Simulation summary

According to Eliashberg theory (on r²SCAN's linear response, with PBEsol's spin-orbit correction), TlCu2Te2 in I4/mmm has a r2SCAN electronic specific heat coefficient γ, including any spin-orbit correction of 5.33 mJ/(mol K²), a superconducting transition temperature from anisotropic Eliashberg theory in r2SCAN, including any correction for spin-orbit coupling of 0.0 K, a λ of 0.339, a superconducting critical temperature Tc (isotropic Migdal–Eliashberg, r2SCAN, with any spin–orbit coupling correction) of 0.0 K, a λep⟨(ħω)²⟩ in r²SCAN, including any correction for spin–orbit coupling of 29 meV² and an ω_log of 5.9 meV.

According to Eliashberg theory (on r²SCAN's linear response, with PBEsol's spin-orbit correction), ZrNbHgC in P-3m1 has a r2SCAN electronic specific heat coefficient γ, including any spin-orbit correction of 4.00 mJ/(mol K²), a superconducting transition temperature from anisotropic Eliashberg theory in r2SCAN, including any correction for spin-orbit coupling of 0.0 K, a λ of 0.29, a superconducting critical temperature Tc (isotropic Migdal–Eliashberg, r2SCAN, with any spin–orbit coupling correction) of 0.0 K, a λep⟨(ħω)²⟩ in r²SCAN, including any correction for spin–orbit coupling of 231 meV² and an ω_log of 16.1 meV.